Simulation summary

crystal; symmetry; functional; remark; formation energy [eV per atom]
KSr2NpO5; Immm; r2SCAN meta-GGA; -; -2.98
BaBiO(AsO4); C2/m; r2SCAN meta-GGA; -; -1.97
Y3In; Pm-3m; r2SCAN meta-GGA; -; -0.34
Rb4Y3HfS8; R-3m; r²SCAN+rVV10; -; -2.04
Mg3Zn3S2Se4; Cm; r2SCAN meta-GGA; -; -1.21
Ru5ZnSi4; P4/mmm; r2SCAN meta-GGA; -; -0.57
Hf2OCl5; I4/mmm; HSE06 hybrid DFT; doubtful: it includes the strain energy of another functional's geometry; -2.03
Tl5Si2; P-3m1; r2SCAN meta-GGA; -; 0.03
Ag2TcF6; P-3m1; RPA@r²SCAN; -; -1.62
Ag2Ga2SeS3; C2; HSE06 hybrid DFT; -; -0.62
W3Ge; P4/nmm; r2SCAN meta-GGA; -; 0.06
FeGeAsO; P4/nmm; r²SCAN+rVV10; -; -0.33
BeAg2SnSe4; I-4; SOGGA; -; -0.31
FeRh4ZnSnPb; I-4m2; r2SCAN meta-GGA; -; -0.27
K2Zr(BO3)2; R-3m; r2SCAN meta-GGA; -; -2.85
BaMgIn; Imm2; r2SCAN meta-GGA; -; -0.41